As measured, Ba5Co5ClO13 (10H, outer octahedral Co3+ site of triplet, approximate, for Co) is found to have an ordered moment of 0.61 μB.

As measured, NpS (NaCl type, for Np) is found to have an ordered moment of 0.9 μB.